| compound | space group | method | magnetization M [μ_B/atom] |
|---|---|---|---|
| ordered PtIn0.5Ga0.5 | No. 11 | r²SCAN | 0.00 |